Calculated properties

According to SevenNet-l3i5 (machine-learned potential), BaSrLa2Al4O12 in I4/mmm has a unit cell volume of 460.5 Å³ and a number of atoms in the cell of 40.

At the OFR2 level, N₃Sn₂Y in I4/mmm shows a unit-cell volume of 171.4 Å³ and a number of atoms in the cell of 12.

At the r2SCAN+U+rVV10 level, AgBr₈K₃Mn₂ in P3̄m1 shows a volume of the unit cell of 465.8 Å³ and a number of atoms in the cell of 14.

At the LDA level, Cr₃Fe₂ in C2/m shows a unit cell volume (Z = 2) of 105.6 Å³.

At the r2SCAN+D4 level, K₆P₅S₂₀Yb₃ in C2/c shows a unit cell volume of 7589 Å³, a number of formula units Z of 8 and a volume per atom of 27.90 Å³.

At the r2SCAN+U+rVV10 level, Li₂Ni(CO₃)₂·4H₂O in P2₁/c shows a volume of the conventional unit cell of 368.0 Å³ and a number of atoms in the cell of 46.

At the MACE-MPA-0 (machine-learned potential) level, V6GaSi in Pm-3 shows a unit cell volume of 105.0 Å³ and a number of atoms in the cell of 8.

According to PET-OMAD-S (machine-learned potential), Hg₃Pb₃Se₅Te in P3m1 has a unit cell volume of 411.4 Å³ and a number of atoms in the cell of 12.

According to HSEsol, Ba₂O₆PbW in C2/m has a unit cell volume of 312.8 Å³, a number of formula units Z of 2 and a volume per atom of 15.64 Å³.

At the r²SCAN level, Bi₃BrO₄ in Pnna shows a unit cell volume of 635.2 Å³ and a number of atoms in the cell of 32.

At the GGA-PBEsol level, Co₃MoRu₃Ta in P4mm shows a unit cell volume (Z = 1) of 102.0 Å³ and a volume per atom of 12.75 Å³.

According to MACE-MPA-0 (machine-learned potential), antimony in P6₃/mmc has a cell volume (2 atoms) of 54.39 Å³.

According to GGA-PBEsol, ordered InP₀.₈Sb₀.₂ in I4̄ has a unit cell volume of 536.6 Å³ and a number of atoms in the cell of 20.

At the PET-OMat-S (machine-learned potential) level, Mg₃Te₄Zn in R3̄m shows a cell volume V (hexagonal axes) of 626.6 Å³ and a number of formula units Z of 3.

According to r2SCAN+rVV10, GeP₂Se₆Sr in P2₁ has a unit cell volume (Z = 2) of 519.8 Å³.

According to r²SCAN, YNi3Sn2 in P-62m has a unit cell volume of 310.7 Å³, a number of atoms in the cell of 18 and a volume per atom of 17.26 Å³.

According to GGA-PBEsol, NbSi6C5Ge2 in R3m has a cell volume (hexagonal axes, 42 atoms) of 556.3 Å³ and a volume per atom of 13.25 Å³.

According to GGA-PBEsol, LaPtGe2Sn in I4mm has a unit cell volume (Z = 2) of 216.7 Å³.

At the PBE+U level, Ca₂Mn₉O₁₇Sr₂ in C2 shows a unit-cell volume (Z = 2) of 766.2 Å³.

According to r²SCAN, InGaTeO6 in P-31c has a unit cell volume (18 atoms) of 205.6 Å³ and a volume per atom of 11.42 Å³.

At the LDA level, lanthanum tristannide in Cmcm shows a unit cell volume (16 atoms) of 441.1 Å³ and a volume per atom of 27.57 Å³.

At the PET-OMat-S (machine-learned potential) level, Fe4GeSi3 in R3 shows a cell volume V (hexagonal axes, 24 atoms) of 272.9 Å³.

According to SevenNet-0 (machine-learned potential), ordered Hf₀.₅Zr₀.₅O₂ in P4̄m2 has a cell volume V of 68.96 Å³, a number of atoms in the cell of 6 and a volume per atom of 11.49 Å³.

At the GGA-PBEsol level, AlInScZr in I4/mmm shows a conventional cell volume of 320.4 Å³ and a number of atoms in the cell of 16.

According to GGA-PBEsol, IrSc₂Zn in Fm3̄m has a unit-cell volume (16 atoms) of 270.9 Å³.

At the GGA-PBE level, MoO₅W in I4mm shows a cell volume V (Z = 2) of 250.1 Å³.

According to r2SCAN+rVV10, ZnInGaSe4 in I-4 has a cell volume V (Z = 2) of 352.0 Å³.

According to r²SCAN, Al₃₆AuB₁₁N₄₈ in P1 has a volume of the conventional unit cell (Z = 1) of 930.2 Å³ and a volume per atom of 9.690 Å³.

According to PET-MAD-S 1.6 (machine-learned potential), ordered Ti₂Se₀.₅S₀.₅ in P6̄m2 has a volume of the unit cell of 100.4 Å³, a number of atoms in the cell of 6 and a volume per atom of 16.73 Å³.

According to SevenNet-0+D3(BJ) (machine-learned potential), strontium zinc oxide in Pnma has a unit cell volume (16 atoms) of 221.3 Å³.

At the r²SCAN level, Cu₄Nd₃Si₄ in Immm shows a unit-cell volume of 397.5 Å³ and a number of formula units Z of 2.

According to r2SCAN+D3(BJ), ClOSr in C2/m (remark: doubtful: it relaxed to a cell whose proportions differ from the given one's by over 8%) has a unit-cell volume (Z = 4) of 243.1 Å³.